DFT results

When MnFeInO4 (R3m) is calculated with r²SCAN+U, the volume of the unit cell (hexagonal axes, 21 atoms) is 257.7 Å³. When Sr2RhPtSi2 (P-4m2) is calculated with PBEsol, the volume of the unit cell is 138.4 Å³, the number of formula units Z is 1 and the volume per atom is 23.07 Å³. When Ag$_{2}$Sn$_{2}$Sr (I4/mmm) is calculated with r2SCAN, the volume of the unit cell (10 atoms) is 256.7 Å³. We ran r²SCAN+rVV10 on Ag$_{3}$Au$_{2}$Br$_{8}$ (P-1) and found that its unit cell volume (13 atoms) is 346.8 Å³ and its volume per atom is 26.68 Å³. We ran HSE06 on Ba2Zr3O8 (C2/m) and found that its volume of the conventional unit cell (26 atoms) is 430.2 Å³. When Ga2SeS (P-6m2) is calculated with PBE+D3, the unit cell volume (8 atoms) is 189.1 Å³. When MnFePd3Ni3 (P-4m2) is calculated with vdW-DF2, the volume of the conventional unit cell is 115.3 Å³, the number of formula units Z is 1 and the volume per atom is 14.41 Å³. When Ta2ZrN3 (P-6) is calculated with PET-OMat-S (machine-learned potential), the volume of the conventional unit cell (Z = 1) is 72.56 Å³ and the volume per atom is 12.09 Å³. When FeO$_{5}$ScZn$_{2}$ (P6$_{3}$/mmc) is calculated with r²SCAN+U, the unit cell volume is 208.4 Å³ and the number of formula units Z is 2. When Sn3PbTe4 (Pm-3m) is calculated with PBEsol, the unit cell volume is 251.6 Å³ and the number of atoms in the cell is 8. We ran PBEsol on Hg$_{2}$Ta (Cmmm) and found that its volume of the unit cell (12 atoms) is 232.5 Å³. We ran PET-OMat-S (machine-learned potential) on Fe$_{3}$Mn$_{3}$Sn$_{2}$ (P-6m2) and found that its unit cell volume (Z = 1) is 113.9 Å³ and its volume per atom is 14.24 Å³. We ran r²SCAN+D4 on AgBi$_{4}$Te$_{7}$ (P-3m1) and found that its unit-cell volume is 398.3 Å³, its number of atoms in the cell is 12 and its volume per atom is 33.19 Å³. When Ti3Pt2CoAl3 (P-62m) is calculated with r²SCAN+rVV10, the unit cell volume is 134.4 Å³, the number of atoms in the cell is 9 and the volume per atom is 14.94 Å³. When Hf$_{3}$S$_{4}$SeTe (P3m1) is calculated with rev-vdW-DF2, the unit cell volume (Z = 1) is 212.1 Å³ and the volume per atom is 23.57 Å³. When GdSi (Pnma) is calculated with rev-vdW-DF2, the cell volume (8 atoms) is 176.6 Å³ and the volume per atom is 22.08 Å³. When Co$_{3}$O$_{16}$P$_{4}$V (Pm) is calculated with r²SCAN+U, the unit cell volume (24 atoms) is 269.5 Å³. We ran AM05 on B1 MgSe and found that its cell volume is 165.7 Å³ and its number of formula units Z is 4. When Cu$_{2}$GeO$_{4}$ (C2/c) is calculated with HSE06, the cell volume V is 306.1 Å³, the number of atoms in the cell is 28 and the volume per atom is 10.93 Å³. When CLu$_{4}$S$_{3}$ (Cmmm) is calculated with PET-OMAD-S (machine-learned potential), the cell volume V is 286.9 Å³ and the number of atoms in the cell is 16. When Al$_{3}$GaSe$_{6}$ (Cm) is calculated with r2SCAN, the volume of the conventional unit cell is 445.0 Å³, the number of formula units Z is 2 and the volume per atom is 22.25 Å³. When t-HfO$_{2}$ is calculated with HISS, the cell volume is 65.60 Å³, the number of atoms in the cell is 6 and the volume per atom is 10.93 Å³. When S$_{5}$Sn$_{2}$Tl$_{2}$ (C2/c) is calculated with r²SCAN+rVV10, the unit-cell volume is 934.6 Å³ and the number of formula units Z is 4. When SrCu2GeO4 (P3221) is calculated with PBEsol, the cell volume is 304.7 Å³ and the number of atoms in the cell is 24. When FePt (R-3m) is calculated with MEAM (force field), the unit-cell volume (hexagonal axes) is 81.03 Å³ and the number of formula units Z is 3. We ran PBEsol on wurtzite InN (P63mc) and found that its volume of the unit cell is 62.13 Å³ and its number of atoms in the cell is 4. When CsMnAs (P4/nmm) is calculated with r²SCAN+rVV10, the volume of the conventional unit cell is 169.1 Å³ and the number of formula units Z is 2. We ran r2SCAN on AgO (I4$_{1}$/acd) and found that its conventional cell volume is 417.6 Å³, its number of formula units Z is 16 and its volume per atom is 13.05 Å³. We ran MACE-MPA-0+D3(BJ) (machine-learned potential) on HOScSe (Cmc2$_{1}$) and found that its unit cell volume is 261.9 Å³ and its number of atoms in the cell is 16. We ran MACE-MPA-0 (machine-learned potential) on Cd3HgSb4P4 (R3m) and found that its unit cell volume (hexagonal axes) is 930.0 Å³, its number of formula units Z is 3 and its volume per atom is 25.83 Å³. We ran r2SCAN on ZrNb2C2 (Immm) and found that its volume of the unit cell is 141.6 Å³ and its number of formula units Z is 2. When Li4Mg2GeSe2 (I-4m2) is calculated with r²SCANh, the cell volume V is 351.7 Å³ and the number of atoms in the cell is 18.